We ran r²SCAN on C2Ge3Si3 (R3m) and found that its unit-cell volume (hexagonal axes) is 383.2 Å³, its number of formula units Z is 3 and its volume per atom is 15.97 Å³.

We ran r²SCAN on LuMgPt (Pnma) and found that its unit-cell volume (12 atoms) is 242.9 Å³.

We ran LAK on Mg2Cd2SeTe3 (Pm) and found that its unit-cell volume is 272.1 Å³ and its number of formula units Z is 1.

We ran r²SCAN on C4TaTi3 (C2/m) and found that its unit-cell volume (Z = 2) is 166.4 Å³ and its volume per atom is 10.40 Å³.

When AuCl4Cu (C2/c) is calculated with rev-vdW-DF2, the unit-cell volume is 566.9 Å³ and the number of atoms in the cell is 24.

We ran r2SCAN+rVV10 on Ge2Ni11Se4 (P4mm) and found that its unit-cell volume (Z = 1) is 231.0 Å³.

When monoclinic Ga2S3 (Cc) is calculated with vdW-DF3-opt2, the unit-cell volume (20 atoms) is 431.0 Å³.

When Hf2Mo3 (R-3m) is calculated with LDA, the unit-cell volume (hexagonal axes) is 250.6 Å³ and the number of formula units Z is 3.

When Co2Ir3Ti3 (P-62m) is calculated with r2SCAN+rVV10, the unit-cell volume (Z = 1) is 108.4 Å³.

We ran r2SCAN+U on MoO2 (Pnma) and found that its unit-cell volume is 428.8 Å³ and its number of formula units Z is 12.

When SrPbZrTiO6 (I-4) is calculated with MACE-MPA-0 (machine-learned potential), the unit-cell volume (20 atoms) is 269.0 Å³.

When O5Pt2W (Pmma) is calculated with r²SCAN, the unit-cell volume (Z = 2) is 218.2 Å³.

We ran r²SCAN on BiF6Li (R-3) and found that its unit-cell volume (hexagonal axes) is 317.0 Å³ and its number of formula units Z is 3.

When Ge3Mo2SiTa4Zr2 (C2) is calculated with r²SCAN, the unit-cell volume (24 atoms) is 406.4 Å³.

When Ba3O9SrTa2 (P-3m1) is calculated with LDA, the unit-cell volume (15 atoms) is 224.7 Å³.

We ran MS-PBEl on Al2C2V3W (P3m1) and found that its unit-cell volume (8 atoms) is 98.20 Å³ and its volume per atom is 12.28 Å³.

When As3Ge3InSe (F222) is calculated with HSE, the unit-cell volume is 1645 Å³ and the number of atoms in the cell is 64.

When AlCo12Mo2W (P-6m2) is calculated with GGA-PBEsol, the unit-cell volume (16 atoms) is 175.6 Å³.

When FeGa4ScZn (P4/mmm) is calculated with r²SCAN, the unit-cell volume (7 atoms) is 112.4 Å³ and the volume per atom is 16.05 Å³.

When Cs3LiSn4 (Cmcm) is calculated with r²SCAN, the unit-cell volume is 1538 Å³ and the number of atoms in the cell is 32.

We ran r²SCAN on Cs2Pb2Se4Sr (C2/m) and found that its unit-cell volume (18 atoms) is 668.0 Å³.

When AgAl4 (R-3m) is calculated with AM05, the unit-cell volume (hexagonal axes) is 242.2 Å³, the number of atoms in the cell is 15 and the volume per atom is 16.15 Å³.

We ran r²SCAN on Mn2Pb3Se2Te3 (R3m) (remark: not the ground state) and found that its unit-cell volume (hexagonal axes, 30 atoms) is 858.8 Å³.

When alpha-SiZr is calculated with r2SCAN+rVV10, the unit-cell volume is 140.5 Å³, the number of formula units Z is 4 and the volume per atom is 17.56 Å³.